r2SCAN+rVV10, from the optical spectrum run on monoclinic NbSeS2 in P21/m, no. 11 finished: plasma energy of the free electrons = 4.70 eV
r2SCAN, from the optical spectrum run on rhombohedral Li15Cu8As6 (lithium copper arsenide) in R-3m, no. 166, wavelength: 633, thickness: 10 finished: plasma energy of the free electrons = 1.96 eV
r2SCAN, from the optical spectrum run on monoclinic Sc3Ti2N5 (scandium titanium nitride) in C2/m, no. 12 finished: plasma energy of the free electrons = 4.84 eV
PBE, from the optical spectrum run on tetragonal Hf4N5 (hafnium nitride) in I4/m, no. 87, wavelength: 633, thickness: 10 finished: plasma energy of the free electrons = 3.70 eV
r2SCAN, from the optical spectrum run on orthorhombic NaPdGa intermetallic in Pnma, no. 62 finished: plasma energy of the free electrons = 4.62 eV
r2SCAN+rVV10, from the optical spectrum run on hexagonal LuHg2 intermetallic in P6/mmm, no. 191 finished: plasma energy of the free electrons = 6.31 eV
r2SCAN, from the optical spectrum run on cubic LiPtAs (lithium platinum arsenide) in F-43m, no. 216 finished: plasma energy of the free electrons = 7.09 eV
r2SCAN, from the optical spectrum run on trigonal CaMg7B2 (calcium magnesium boride) in P3m1, no. 156 finished: plasma energy of the free electrons = 4.86 eV
r2SCAN, from the optical spectrum run on Pd4HgPb7 in P-43m finished: plasma energy of the free electrons = 5.25 eV
r2SCAN, from the optical spectrum run on rhombohedral Pt2CuAl4 intermetallic in R-3m, no. 166 finished: plasma energy of the free electrons = 7.27 eV
r2SCAN, from the optical spectrum run on cubic MgPdIn intermetallic in F-43m, no. 216 finished: plasma energy of the free electrons = 7.68 eV
r2SCAN+rVV10, from the optical spectrum run on hexagonal Sc2SnC (scandium tin carbide) in P63/mmc, no. 194 finished: plasma energy of the free electrons = 4.72 eV
PBEsol, from the optical spectrum run on trigonal HfGa5Al2B4 (hafnium gallium aluminum boride) in P-3m1, no. 164, wavelength: 532, thickness: 10 finished: plasma energy of the free electrons = 6.45 eV
r2SCAN, from the optical spectrum run on monoclinic Ca4In3Ge4 (calcium indium germanide) in C2/m, no. 12 finished: plasma energy of the free electrons = 2.76 eV
r2SCAN, from the optical spectrum run on orthorhombic Pt2PdSi (platinum palladium silicide) in Cmcm, no. 63 finished: plasma energy of the free electrons = 5.32 eV
r2SCAN, from the optical spectrum run on monoclinic TiTeSe in P21/m, no. 11 finished: plasma energy of the free electrons = 1.62 eV
PBEsol, from the optical spectrum run on CsCl-type YCu, wavelength: 555, thickness: 10 finished: plasma energy of the free electrons = 5.23 eV
r2SCAN, from the optical spectrum run on hexagonal Sr2CaGa6 intermetallic in P6/mmm, no. 191 finished: plasma energy of the free electrons = 3.75 eV
r2SCAN+rVV10, from the optical spectrum run on orthorhombic Tl2HgGaTe5 (thallium mercury gallium telluride) in Imm2, no. 44 finished: plasma energy of the free electrons = 4.11 eV
r2SCAN, from the optical spectrum run on hexagonal MgAl4B (magnesium aluminum boride) in P6/mmm, no. 191 finished: plasma energy of the free electrons = 6.18 eV
r2SCAN, from the optical spectrum run on trigonal Tl5O2 (thallium oxide) in P-3m1, no. 164 finished: plasma energy of the free electrons = 3.67 eV
r2SCAN, from the optical spectrum run on orthorhombic VPd2 intermetallic in Immm, no. 71 finished: plasma energy of the free electrons = 3.72 eV
r2SCAN, from the optical spectrum run on LiPdCd2 in Fm-3m finished: plasma energy of the free electrons = 8.04 eV
r2SCAN, from the optical spectrum run on tetragonal LiMg3Ge (lithium magnesium germanide) in P4/nmm, no. 129 finished: plasma energy of the free electrons = 3.72 eV
r2SCAN, from the optical spectrum run on tetragonal Pd4PtHgSe (palladium platinum mercury selenide) in P4/mmm, no. 123 finished: plasma energy of the free electrons = 3.33 eV
r2SCAN+rVV10, from the optical spectrum run on orthorhombic CaPtN (calcium platinum nitride) in Amm2, no. 38 finished: plasma energy of the free electrons = 5.47 eV
r2SCAN+rVV10, from the optical spectrum run on orthorhombic ordered Ta0.5Nb0.5O2 in Cmmm, no. 65 finished: plasma energy of the free electrons = 4.73 eV
r2SCAN, from the optical spectrum run on Sn12As2P7 in P-3m1 finished: plasma energy of the free electrons = 4.46 eV
PBEsol, from the optical spectrum run on hexagonal NaPtB (sodium platinum boride) in P-6m2, no. 187, wavelength: 633, thickness: 10 finished: plasma energy of the free electrons = 6.72 eV
r2SCAN, from the optical spectrum run on full-Heusler YPd2Sb finished: plasma energy of the free electrons = 3.49 eV
r2SCAN, from the optical spectrum run on LuSe2S in Cmcm, wavelength: 633, thickness: 10 finished: plasma energy of the free electrons = 7.28 eV
r2SCAN, from the optical spectrum run on Heusler YAu2In in Fm-3m finished: plasma energy of the free electrons = 6.39 eV